DFT results

| Formula | Symmetry | Method | Result |
|---|---|---|---|
| FeSi-type GaPd | - | r2SCAN, harmonic | lowest optical phonon at Γ (negative if imaginary) by r2SCAN 98 cm⁻¹; highest phonon at Γ without the LO shift by r2SCAN 231 cm⁻¹; lowest phonon among the waves that double the cell (negative if imaginary) by r2SCAN 70 cm⁻¹; most imaginary phonon (negative, or 0 if there is none) by r2SCAN 0 cm⁻¹; top of the phonon spectrum by r2SCAN 237 cm⁻¹; mean phonon frequency by r2SCAN 142 cm⁻¹ |
| Ag3AsS4 | I-42m | r2SCAN, harmonic | lowest optical phonon at Γ (negative if imaginary) by r2SCAN -7 cm⁻¹; highest phonon at Γ without the LO shift by r2SCAN 361 cm⁻¹; lowest phonon among the waves that double the cell (negative if imaginary) by r2SCAN 17 cm⁻¹; top of the phonon spectrum by r2SCAN 386 cm⁻¹ |